First-principles data

When orthorhombic La2O7SbSc (Imma) (temperature: 600 K) is calculated with DFT (r2SCAN), the median free path (heat carriers) is 10 nm, the median speed (heat carriers) is 3.2 km/s and the median lifetime (heat carriers) is 2.6 ps.
We ran BLYP on tetragonal ordered Mg0.25Zn0.75O (P-4m2) and found that its volume is 12.7 Å³ per atom.
When orthorhombic LaSn2 (Cmmm) is calculated with DFT (r2SCAN), the resistivity rise at 300 K is 0.34 % per K, the resistivity at 77 K is 8.2 μΩ cm, the resistivity of 8nm wire along best of three axes at 300 K is 46 μΩ cm, the current weighted mean free path at 300 K is 5.4 nm, the Drude lifetime at 300 K is 7.4 fs and the electronic thermal conductivity by Wiedemann Franz at 300 K is 19 W/(m K).
We ran r2SCAN with HSE06 band edges on F on O's site in Th2O(PO4)2 (Cmce) (site 4a at 0 0 0) (remark: further charges may be stable) and found that its zero phonon line (hole capture at charge 0) is 5.68 eV, its relaxation energy (hole capture at charge 0) is 1.65 eV, its mean phonon energy (hole capture at charge 0) is 48 meV, its classical barrier to nonradiative capture (hole capture at charge 0) is 2.46 eV, its emission peak if radiative (hole capture at charge 0) is 4.03 eV and its emission width at 300 K (hole capture at charge 0) is 0.77 eV.
We ran DFT (r2SCAN) on orthorhombic CoTe2 and found that its shear modulus is 45.1 GPa, its Young's modulus is 113 GPa, its Poisson ratio is 0.25, its density is 7.77 g/cm³, its hydrostatic bulk modulus is 75.1 GPa and its universal anisotropy index is 0.10. Experimentally, CoTe2 (Pnnm) has a density of 8 g/cm³ (marcasite, from X-ray cell).
We ran r2SCAN+U on tavorite-type FLiO4PV and found that its magnetic moment is 0.00 μB per atom.
When rhombohedral Ce2NO (R-3m) is calculated with DFT (r2SCAN), the formation energy is -2.45 eV per atom.
When monoclinic As4MoNb (P2/m) (+0.75% [010]/[001] shear strain) is calculated with HSE12s, the calculated band gap is 0.00 eV.